Computed values

crystal	space group	system	functional	remark	result
KNd(SO₄)₂·H₂O	P2₁/c, no. 14	nitrogen-for-oxygen substitution, 4e site (0.3, 0.54, 0.53)	r2SCAN with HSE06 band edges	-	unpaired-electron count n_unp at a net charge of +1 0.00; unpaired-electron count n_unp at a net charge of 0 1; unpaired-electron count n_unp at a net charge of -1 0.00
Ag₅S₂F	Cm, no. 8	-	DFT-r2SCAN	-	lightness (L*) 62; a* (CIELAB colour) 0.00; yellowness (b*) 4; CIELAB chroma 4
Sc₂NbZn	P4/mmm, no. 123	(100) biaxial strain, ε∥ = -3.6%, ε⊥ = 0	DFT-HSE06	-	DOS within ~0.2 eV of EF 0.584 states/eV per atom; average Fermi velocity 4.124 10⁵ m/s; E_strain 35.07 meV per atom; mean biaxial stress (tension positive) -8.642 GPa
TaNb₄MoC₃	Cm, no. 8	-	optB88-vdW	-	calculated bandgap energy 0.00 eV
Se₀.₄₅Sb₀.₃₃Te₀.₂₂ glass	-	-	r2SCAN+rVV10	-	density 5.375 g/cc; average nearest-neighbor bond length 2.705 Å; energy of formation -0.104 eV atom⁻¹
NdZnSbO	P4/nmm, no. 129	-	DFT-HSE06	-	intrinsic carrier concentration at 600 K 1.9e+16 per cm³; intrinsic carrier concentration at 900 K 5.6e+17 per cm³
nickel orthotitanate	Fd3̄m, no. 227	-	r2SCAN+U	-	mean Ni spin magnetic moment including the spin polarization it induces 2 μ_B
Sr₃GaHO₄	I4/mcm, no. 140	-	DFT-HSE06	-	calculated Eg^dir 5.73 eV; calculated electronic band gap Eg with SOC included 5.73 eV
CuAgZn₆	Pmm2, no. 25	-	DFT-r2SCAN	-	formation energy from the elements -0.05 eV atom⁻¹
GaAl4Sb5	Imm2	Sb vacancy, site 2b at 0 0.5 0.75	r2SCAN+rVV10 with HSE06 band edges	further charges may be stable	zero-phonon transition energy for electron capture by the q = -2 defect 0.86 eV; E_rel (e⁻ capture at q = -2) 0.12 eV; average phonon energy for electron capture in charge state -2 26 meV; S (Huang–Rhys, lower bound) for e⁻ capture at q = -2 4.7; classical CC-diagram barrier to nonradiative electron trapping by a defect of charge -2 1.11 eV; emission peak energy for radiative electron capture in charge state -2 0.73 eV
CuAuAl₂O₄	P6̄m2, no. 187	calculated at 600 K	DFT-r2SCAN	-	lattice thermal conductivity (kL) 15 W/m-K; isotopically pure lattice thermal conductivity 15 W/m-K; polycrystalline lattice thermal conductivity (100 nm grain size) 11 W/m-K; thermal diffusivity α (lattice only) 4.1 mm²/s; volumetric specific heat at constant volume 3.59 MJ/(m³ K); heat-capacity-weighted anharmonic phonon linewidth as a percentage of frequency 3.1
Ag2HgGeS4	Pc	-	DFT-r2SCAN	-	mass-specific isochoric heat capacity at 298 K 0.298 kJ/(kg K)
SbSiTe₄	P1̄, no. 2	-	r2SCAN+rVV10	-	formation energy from the elements -0.04 eV atom⁻¹
AuGa	I4/mcm, no. 140	-	DFT-r2SCAN	-	lightness (L*) 81; a* (CIELAB colour) -5; yellowness (b*) -3; CIELAB chroma 6
Hf₆Ni₂N	C2/m, no. 12	-	DFT-r2SCAN	-	bandwidth of hyperbolic dispersion 0.00 eV; mean imaginary part of the interband dielectric function from 800 to 2500 nm 39
CrB-type ThCo	-	-	DFT-r2SCAN	-	absorptive part of the interband relative permittivity at 3 eV 20; absorptive part of the interband relative permittivity at 5 eV 11
ScAgSe2	P-3m1	+0.75% biaxial strain in the (10-10) plane	DFT-HSE06	doubtful	conduction-band effective mass 0.59 m₀
In₀.₈₂Zn₀.₁₂W₀.₀₆O₁.₅₃ glass	-	-	r2SCAN+rVV10	a learned potential made the glass	minimum thermal conductivity κ_min at 300 K from the Cahill model 0.86 W/m-K; high-temperature amorphous limit of thermal conductivity (Cahill–Pohl) 0.95 W/m-K; longitudinal sound speed cL 4.81 km/s; transverse sound velocity 2.35 km/s
CuInSSe	I212121	Zn substituting for Cu, 1 in 8	PET-MAD-S 1.6+D3(BJ) (machine-learned potential)	-	energy of substitution -0.41 eV
Ba₃Cr₂H₁₂	P3̄m1, no. 164	-	DFT-r2SCAN	-	conduction-band effective mass 1.90 m₀
SrRhAsF	P4/nmm, no. 129	-	DFT-r2SCAN	-	unscreened free-carrier plasma energy ħω_p 3.32 eV; smallest eigenvalue of the unscreened plasma frequency tensor 0.13 eV; lowest volume plasmon energy Ep 14.03 eV; αs (opaque sample) 63 %; visible transmittance T_vis at a film thickness of 10 nm 43 %; bandwidth of hyperbolic dispersion 0.45 eV
Pnma Co2Si(001) on P21/m TiS3(001)	-	-	r2SCAN+rVV10	this method failed a lab check: work of separation	separation work 1.85 J/m2
CaGa₂Se₂S₂	Cccm, no. 66	calculated at 300 K	DFT-r2SCAN	-	median group velocity vg of the heat carriers in the most thermally resistive direction 1.9 km/s; median lifetime of heat-carrying phonons along the direction of lowest thermal conductivity 4.9 ps
Y₅BiSe₄	C2/m, no. 12	-	r2SCAN+rVV10	-	volume-normalised absorption cross-section of a small spherical particle in water over 400–700 nm 24 μm²/μm³; volume-normalised absorption cross-section of a small spherical particle in water over 700–1350 nm 17 μm²/μm³